Simulation summary

trigonal beryllium telluride (P3̄m1) by optB86b-vdW -> unit cell volume (4 atoms) 93.76 Å³
PbCN2 (R-3m) by PET-OMAD-S (machine-learned potential) -> unit cell volume (hexagonal axes) 205.9 Å³, number of formula units Z 3
Nb5Ni (P4/mmm) by PET-OMat-S (machine-learned potential) -> unit cell volume 102.6 Å³, number of atoms in the cell 6, volume per atom 17.11 Å³
Cd2STe (P3m1) by DFT (r2SCAN) -> unit cell volume 120.4 Å³, number of formula units Z 1, volume per atom 30.10 Å³